[HSE06] magnesia (Fm3̄m, #225): theoretical energy band gap = 6.54 eV; vs measured: band gap = 7.8 eV (direct)